Simulation summary

Within r2SCAN meta-GGA, Sc6Ni2Ga (Immm) is found to have a ⟨V<sub>Bader</sub>⟩(Sc) of 15.1 Å^3, a ⟨V<sub>Bader</sub>⟩(Ni) of 25.3 Å^3 and a ⟨V<sub>Bader</sub>⟩(Ga) of 35.2 Å^3.
orthorhombic NaSF<sub>5</sub> (Pnma) was studied in r2SCAN meta-GGA, where its energy above hull (E<sub>hull</sub>) equals 60 meV per atom, its cohesive energy of the solid equals 3.26 eV atom⁻¹ and its theoretical density equals 2.55 g/cc.
Ta4WMo3 (Fmmm) was studied in MACE-MPA-0 (machine-learned potential), where its Voigt–Reuss–Hill shear modulus equals 80.93 GPa, its Young's modulus (Voigt–Reuss–Hill average) equals 221.2 GPa, its highest phonon frequency at q = 0 for the cell used in the calculation equals 214.4 cm-1, its energy relative to the ordered Pmmm structure equals 2.653 meV per atom, its VRH Poisson's ratio equals 0.366 and its polycrystalline longitudinal sound velocity equals 5.118 km s⁻¹.
Within r2SCAN meta-GGA, rhombohedral CaIn<sub>2</sub>SnO<sub>6</sub> (R3) (temp. 300 K) is found to have an a-axis phonon thermal conductivity κ<sub>ph</sub> of 11 W/(m·K), a lattice thermal conductivity along the b axis of 11 W/(m·K) and a κ<sub>L</sub>,c of 9.8 W/(m·K).
I<sub>Se</sub> in chalcopyrite CuBSe<sub>2</sub> (on 1 of 16 sublattice sites) was studied in DFT (PBEsol), where its ΔE<sub>sub</sub> equals 2.2 eV.
orthorhombic Ti<sub>5</sub>Ga<sub>2</sub>Sb<sub>2</sub> (Cmce) was studied in r2SCAN meta-GGA, where its ΔH<sub>f</sub> equals -0.6 eV atom⁻¹.
Within r2SCAN meta-GGA, titanium chromium iridium boride (TiCrIr₂B₂) (P6̄2m) is found to have a titanium 3d density of states at the Fermi energy per eV per titanium atom of 0.56, a chromium 3d density of states at the Fermi energy per eV per chromium atom of 0.47, an iridium 5d density of states at the Fermi energy per eV per iridium atom of 0.30 and a boron 2p density of states at the Fermi energy per eV per boron atom of 0.072.
orthorhombic TaNi<sub>2</sub>Pt (Pmn2<sub>1</sub>) was studied in r2SCAN meta-GGA, where its compression modulus equals 258 GPa.